Simulation summary

Within optB86b-vdW, Ru11HIO47 (P1) is found to have a magnetic moment per formula unit of 0.00 μB.

Within r2SCAN+U, AgFeV2O7 (P-1) is found to have a magnetic moment per formula unit of 0.00 μB.

Ca4SmAsS4 (I4/m) was studied in r2SCAN+rVV10 (remark: 4f moments left out), where its magnetic moment per formula unit equals 0.00 μB.

Within r2SCAN+rVV10, cesium copper trichloride (CsCuCl₃) (Pm3̄m) is found to have a magnetic moment per formula unit of 0.00 μB.

vanadium dioxide (VO₂) (C2/m) was studied in MS0, where its magnetic moment per formula unit equals 1.00 μB.

Al₂NiIr₂CrTi₂ (P4̄m2) was studied in BEEF-vdW, where its magnetic moment per formula unit equals 1.06 μB.

NbAgF₆ (R3̄) was studied in r2SCAN+rVV10, where its magnetic moment per formula unit equals 0.00 μB.

Zn₂MgLa₂ (P4/mbm) was studied in r2SCAN meta-GGA, where its magnetic moment per formula unit equals 1.28 μB.

Within r2SCAN meta-GGA, Sn₂HfO₆ (P4₂/mnm) is found to have a magnetic moment per formula unit of 0.00 μB.

Within DFT-LDA, SnIrU (P6̄2m) (remark: other calculations of this phase find no net moment) is found to have a magnetic moment per formula unit of 2.08 μB.

Mn₂Rb₃GeCl₉ (P3̄m1) was studied in r2SCAN+U+rVV10, where its magnetic moment per formula unit equals 0.00 μB.

Within DFT (PBEsol), MnSc₂SiN₄ (P6̄m2) (remark: another spin order may be lower) is found to have a magnetic moment per formula unit of 4.21 μB.

LiBeSnF7 (P21/c) was studied in r2SCAN+rVV10, where its magnetic moment per formula unit equals 0.00 μB.

Within HSE06+D3, tetragonal silicon disulfide (I4̄2d) is found to have a magnetic moment per formula unit of 0.00 μB.

Within optPBE-vdW, Co₂RhLa (R3̄m) (remark: another spin order may be lower) is found to have a magnetic moment per formula unit of 1.94 μB.

Within TASK, Pd₃Co₅ (Pmm2) (remark: another spin order may be lower) is found to have a magnetic moment per formula unit of 10.90 μB.

Within r2SCAN meta-GGA, Ca2Rh3P (P4132) is found to have a magnetic moment per formula unit of 0.00 μB.

VIn₂CS (P6̄m2) was studied in DFT-LDA, where its magnetic moment per formula unit equals 0.00 μB.

Within r2SCAN meta-GGA, Li2Pd5F12 (R-3) is found to have a magnetic moment per formula unit of 0.00 μB.

Within r2SCAN meta-GGA, Al₄ZnNi₂Hf (I4/mmm) is found to have a magnetic moment per formula unit of 0.00 μB.

FeMn₅ (Cmmm) was studied in r2SCAN meta-GGA (remark: doubtful; other calculations of this phase find no net moment), where its magnetic moment per formula unit equals 6.30 μB.

Within HSEsol, In₂Mn₃Si (Cmmm) (remark: doubtful: the cells may differ in a second way, such as a distortion that only some of them made, so their differences needn't come from the stated change; another spin order may be lower) is found to have a magnetic moment per formula unit of 12.23 μB.

Cr₈Sc₇NiTe₈O₄₈ (P1̄) was studied in r2SCAN+U (remark: the magnetic order is undecided), where its magnetic moment per formula unit equals 9.00 μB.

GaV₃O₈ (Cm) was studied in r2SCAN+D3(BJ), where its magnetic moment per formula unit equals 2.00 μB.